Calculated properties

Calculations on Hf4Al3C6 in P63/mmc with DFT-r2SCAN yield a permittivity at 633 nm (ε1) of 6.7 and a permittivity at 633 nm (ε2) of 4.6.
With r²SCAN with spin–orbit coupling, we obtain for holes in AuAsO3 in C2/m (remark: The undoped crystal's own electrons and holes change the coefficient by 10 μV/K or more up to 10²⁰ per cm³ at 300 K, up to 10²⁰ at 600 K and up to 10²¹ at 900 K, and the second set's often at heavier doping and lower temperature too. Those values, of which some even have their sign reversed, hang on the overlap, and on giving electrons and holes the same relaxation time. r2SCAN can close a real gap. HSE06 gives these bands a gap of 0.30 eV) a highest power factor over relaxation time (300 K) of 6.4 ×10¹⁰ W/(m K² s), a highest power factor over relaxation time (600 K) of 9.3 ×10¹⁰ W/(m K² s) and a highest power factor over relaxation time (900 K) of 14 ×10¹⁰ W/(m K² s).